DFT results

Q: What does HSE06 give for a nitrogen-on-oxygen substitution in orthorhombic strontium orthogermanate (Sr2GeO4) in Fddd?
A: The (+/0) donor level above the valence band is 1.22 eV, the (+/0) donor level below the conduction band is 4.01 eV, the (0/-) acceptor level above the valence band is 2.95 eV and the (0/-) acceptor level below the conduction band is 2.28 eV.

Q: What does r²SCAN+SOC give for rhombohedral Y4SeO2 in R-3m (under biaxial strain of -0.5% in the (11-20) plane)?
A: The theoretical energy band gap is 0.00 eV.

Task: estimate the r²SCAN result for orthorhombic MnFeCo6 in Amm2.
Answer: electric field gradient Vzz at Mn -0.15 ×10²¹ V/m², asymmetry parameter of the electric field gradient at Mn 0.00, magnitude of the Mn quadrupole coupling constant 1.17 MHz, highest nuclear quadrupole resonance frequency of manganese 0.350 MHz, electric field gradient Vzz at Fe 0.78 ×10²¹ V/m² and asymmetry parameter of the electric field gradient at Fe 0.81

Task: estimate the r²SCAN result for monoclinic Y4PtSeS2 in P2/m.
Answer: plasma energy 2.94 eV, RMS Fermi velocity 3.94 ×10⁵ m/s, electrical resistivity times electron MFP 23.8 ×10⁻¹⁶ Ω m², lowest free-carrier plasma energy 2.72 eV, ħω_p (max) 3.30 eV and ρ0λ along the best axis 19.8 ×10⁻¹⁶ Ω m²

Q: What does r²SCAN+rVV10 give for Eu2Cl5 in C2/c?
A: The 5d-projected local density of states at the Fermi level per eV per europium atom is 0.023, the 4f-projected local density of states at the Fermi level per eV per europium atom is 4.92 and the 3p-projected local density of states at the Fermi level per eV per chlorine atom is 0.081.

Q: What does MACE-MPA-0 (machine-learned potential) give for tetragonal LaCdO2Br in I4mm?
A: The average volume per atom is 21.6 Å3/atom.

Q: What does r²SCAN+rVV10 give for triclinic SbTeSe4 in P-1?
A: The G is 5 GPa and the Young's modulus is 14 GPa.

Q: What does r²SCAN with HSE06 band edges give for a missing tantalum atom in monoclinic aluminium tantalate (AlTaO4) in C2/m?
A: The zero-phonon line for hole capture in charge state -2 is 2.94 eV, the structural relaxation energy after a defect of charge -2 captures a hole is 1.01 eV, the ⟨ħω⟩ (h⁺ capture, initial q = -2) is 77 meV, the lower bound on the Huang–Rhys factor S for hole capture in charge state -2 is 13.1, the classical activation barrier to radiationless hole capture at a centre of charge -2 is 0.92 eV and the peak photon energy emitted if hole capture by the -2 charge state is radiative is 1.93 eV.

Q: What does r²SCAN give for tetragonal NaCmTiO4 in P4/nmm?
A: The absolute local spin moment on curium including SOC is 6.16 μB.

Task: estimate the r²SCAN+U result for tetragonal Sr3FeTiO7 in I4mm.
Answer: interband ε2 at 3 eV 3.8 and interband ε2 at 5 eV 3.2

Q: What does r²SCAN give for triclinic La2Te4SO14 in P-1?
A: The electric field gradient Vzz at S is -1.48 ×10²¹ V/m², the asymmetry parameter of the electric field gradient at S is 0.75, the magnitude of the S quadrupole coupling constant is 2.48 MHz and the highest nuclear quadrupole resonance frequency of sulfur is 1.35 MHz.

Q: What does r²SCAN+rVV10 give for rhombohedral Mg3HgCl8 in R-3m?
A: The electron effective mass in the ab plane is 0.43 m₀ and the electron effective mass along c is 0.76 m₀.

Task: estimate the r²SCAN+rVV10 result for Te49Si31Ge20 glass (remark: a learned potential made the glass).
Answer: specific mass 4.56 g/cm3

Q: What does r²SCAN shifted to the HSE06 gap give for trigonal SrCaCu2As2 in P-3m1?
A: The static refractive index n(0) is 3.39, the clamped-ion dielectric permittivity ε(∞) is 11.5, the real part of the complex refractive index at 589 nm is 4.72, the optical birefringence (λ → ∞) is 0.446, the optical anisotropy Δn (589 nm) is 0.210 and the threshold energy for direct absorption of 1 per micrometer is 1.13 eV.

Q: What does r²SCAN+rVV10 shifted to the HSE06 gap give for rhombohedral Sc2CF2 in R-3m?
A: The ordinary index no at 589 nm (E ⊥ c) is 3.30 and the c-axis refractive index at 589 nm is 2.40.

Q: What does r²SCAN give for monoclinic YPt3Ga6 in P21/m?
A: The plasma energy is 4.07 eV, the RMS Fermi velocity is 5.84 ×10⁵ m/s, the electrical resistivity times electron MFP is 18.6 ×10⁻¹⁶ Ω m², the lowest free-carrier plasma energy is 2.48 eV, the ħω_p (max) is 5.68 eV and the ρ0λ along the best axis is 9.73 ×10⁻¹⁶ Ω m².

Task: estimate the r²SCAN+rVV10 result for C12H8FeMoN2O4 in P21/m.
Answer: mean atomic spin moment of iron including its induced spin density 4 μB

Q: What does r²SCAN give for monoclinic palladium diarsenide (PdAs2) in C2/c?
A: The 4d-projected electron count per Pd site in the occupied bands is 9.2, the occupied Pd 4d band centre relative to the VBM is -2.92 eV, the 4s-projected electron count per As site in the occupied bands is 1.6, the occupied As 4s band centre relative to the VBM is -11.00 eV, the 4p-projected electron count per As site in the occupied bands is 3.3 and the occupied As 4p band centre relative to the VBM is -3.40 eV.

Task: estimate the r²SCAN result for tetragonal MnNiCu2 in P4/mmm.
Answer: ħω_p (intraband, unscreened) 5.80 eV, minimum principal-axis bare plasma energy ħω_p,min 5.73 eV, lowest bulk plasmon energy 11.31 eV, plasmonic figure of merit −ε′/ε″ at 633 nm 0.34, solar energy absorption of an opaque layer 35 % and fraction of daylight transmitted by a 10-nm-thick film 21 %

Task: estimate the r²SCAN result for tetragonal MoNi6Ga in P4/mmm.
Answer: volume-specific absorption cross-section σ_abs/V of a small sphere in H₂O (400–700 nm) 11 μm²/μm³ and volume-specific absorption cross-section σ_abs/V of a small sphere in H₂O (700–1350 nm) 2.3 μm²/μm³

Task: estimate the PET-OMAD-S (machine-learned potential) result for MgHg2Se3 in P-3m1.
Answer: average volume per atom 22.1 Å3/atom

Q: What does r²SCAN give for orthorhombic Ta2RuCo2Ni3 in Amm2?
A: The total magnetic moment per atom is 0.22 μB per atom.

Task: estimate the r²SCAN+rVV10 result for Pm-3m ScRh3(110) on R-3m Bi2Te3(0001) (remark: this method failed a lab check: work of separation).
Answer: W_sep 2.31 J m-2

Task: estimate the r²SCAN+rVV10 result for ZrO2-SrO glass (molar ratio 61:39) (remark: a learned potential made the glass; this method failed its lab check; its conductivities tend to be low).
Answer: harmonic (Allen-Feldman) thermal conductivity at 100 K 0.435 W/mK, harmonic (Allen-Feldman) thermal conductivity at 150 K 0.579 W/mK, harmonic (Allen-Feldman) thermal conductivity at 200 K 0.677 W/mK, harmonic (Allen-Feldman) thermal conductivity at 250 K 0.743 W/mK, harmonic (Allen-Feldman) thermal conductivity at 400 K 0.843 W/mK and harmonic (Allen-Feldman) thermal conductivity at 500 K 0.873 W/mK